Calculated properties

| Crystal | Symmetry | Case | Functional | Remark | Result | experimental value |
|---|---|---|---|---|---|---|
| molybdenum tungsten platinum silicide MoWPt4Si6 | Pm | -3% biaxial strain parallel to (001) | r²SCAN | - | electronic DOS in a window of about ±0.4 eV centered on the Fermi energy 0.206 states/eV per atom; strain energy 36.26 meV atom⁻¹; mean biaxial stress (tension positive) -13.38 GPa | - |
| ZnGa2Te2S2 | P1 | mobile electrons | HSE06 + SOC | - | peak relaxation-time-normalized power factor at 300 K with S at least 100 μV K⁻¹ in absolute value 6.9 ×10¹⁰ W/(m K² s); peak relaxation-time-normalized power factor at 600 K with S at least 100 μV K⁻¹ in absolute value 32 ×10¹⁰ W/(m K² s) | - |
| Pm-3m MgAg(110) on C2/c Nb2O5(001) | - | - | r2SCAN+rVV10 | - | d_min (film–substrate) 1.93 angstrom; dipole potential step across the interface -1.00 eV | - |
| YbPdBi intermetallic | F-43m | - | BLYP | - | electronic DOS in a window of about ±0.2 eV centered on the Fermi energy 0.783 states/eV per atom; mean magnitude of the group velocity on the Fermi surface 4.175 10⁵ m/s | - |
| InAsSe | Pnma | - | r2SCAN+rVV10 | - | magnetic moment per atom 0.00 μB/atom | - |
| Hf16.67O66.67Si16.67 glass | - | niobium on the hafnium site, site average | HSE | this method missed its lab check; a learned potential made the glass; often inside a band | unrelaxed charge transition level from E_VBM, 0 → -1 in the 0 geometry 6.00 eV; vertical transition level (0 → -1), depth below the conduction band minimum -0.06 eV | - |
| Mn2SCl2 | P-3m1 | - | r2SCAN+rVV10 | - | magnetic moment per atom 0.00 μB/atom | - |
| Bi3O2Se3 | I4/mmm | - | r2SCAN + SOC | The undoped crystal's own electrons and holes change the coefficient by 10 μV/K or more up to 10¹⁹ per cm³ at 300 K, up to 10²⁰ at 600 K and up to 10²⁰ at 900 K, and the second set's often at heavier doping and lower temperature too. Those values, of which some even have their sign reversed, hang on the gap, and on giving electrons and holes the same relaxation time. r2SCAN usually makes a gap too narrow | σ/τ (undoped, 300 K) 0.51 ×10¹⁸ per Ω m s; σ/τ (undoped, 600 K) 3.7 ×10¹⁸ per Ω m s; σ/τ (undoped, 900 K) 8.2 ×10¹⁸ per Ω m s | - |
| C6H8N2O6 | C2/c | - | r2SCAN+rVV10 shifted to the HSE06 gap | - | static refractive index n(0) 1.72; ion-clamped dielectric constant 2.95; RI at 589 nm 1.75; Δn(λ → ∞) 0.340; 589 nm birefringence 0.376; constringence 28 | - |
| calcium yttrium oxide CaY2O4 | Pnma | (0 0 1)-oriented surface, terminated by O over O and Ca, from the bulk band edges | r²SCAN | - | surface IP 6.08 eV | - |
| Sr2MgTeO6 | C2/m | hydrogen interstitial defect, at the allowed chemical potentials that minimize its formation energy | r2SCAN with HSE06 band edges | further charges may be stable | defect formation energy with EF halfway between the VBM and CBM 0.98 eV | - |
| Sr2Mn2P2N | C2/m | - | r²SCAN | - | magnetic moment per atom 0.00 μB/atom | - |
| antiperovskite Mn4N | - | - | HSE | - | electronic DOS in a window of about ±0.2 eV centered on the Fermi energy 0.527 states/eV per atom; spin polarization near EF -82.03 %; largest single-site spin moment (m_max) 4.202 Bohr magnetons | ordered moment = 0.9 μB (for Mn, face-centre site) |
| La4Ga2Sn5 intermetallic | P2/m | - | r²SCAN | - | 4p-projected electron count per Ga site in the occupied bands 2.2; normalized first moment of the occupied Ga 4p projected density of states about EF -2.59 eV; 5s-projected electron count per Sn site in the occupied bands 1.4; normalized first moment of the occupied Sn 5s projected density of states about EF -7.29 eV; 5p-projected electron count per Sn site in the occupied bands 2.6; normalized first moment of the occupied Sn 5p projected density of states about EF -2.36 eV | - |
| amorphous C64B36 at 1.991 g/cm³ | - | - | r2SCAN+rVV10 | a learned potential made the glass | elastic modulus 228 GPa; mean coordination number ⟨r⟩ 3.44; mean bond length ⟨d⟩ 1.553 angstrom; formation energy E_f 0.420 eV per atom; scalar pressure -3.2 GPa | - |
| tantalum manganese iron carbide TaMnFe2C | P4/mmm | - | r²SCAN | - | magnitude of CQ(Mn) 20.1 MHz; frequency of the uppermost Mn NQR line 6.02 MHz; iron electric field gradient (Vzz) 3.00 ×10²¹ V/m²; asymmetry parameter of the electric field gradient at Fe 0.46; carbon electric field gradient (Vzz) -0.50 ×10²¹ V/m²; asymmetry parameter of the electric field gradient at C 0.00 | - |